Formula & Symmetry & Method & Remark & Magnetic moment [μB/atom] \\
\hline
Au1 Mg1 Rh1 & P4/nmm & r2SCAN & the magnetic order is undecided & 0.00 \\
Cd1 Lu1 Pd1 & P-62m & r2SCAN & - & 0.00 \\
Li3P2 & I4/mmm & r2SCAN & - & 0.00 \\
Ce1 O4 Ti1 & P4/nbm & r2SCAN+rVV10 & - & 0.00 \\
Sb3 Sn1 Zr5 & Cmcm & r2SCAN+rVV10 & - & 0.00 \\
KMn2PS & I4mm & r2SCAN & - & 0.00 \\
Au1 K2 Sb1 & Cmcm & r2SCAN+rVV10 & - & 0.00 \\
Hf2Sn2S5 & C2/m & r2SCAN+rVV10 & - & 0.00 \\
F5 K2 Ti1 & Pmmm & r2SCAN+U & - & 0.00 \\
Bi2 O4 Pb1 & R-3m & PBE & - & 0.00 \\
Ge2 Hf1 O6 & P-31m & PBE & - & 0.00 \\
matlockite-type BaClF & P4/nmm & r2SCAN+rVV10 & - & 0.00 \\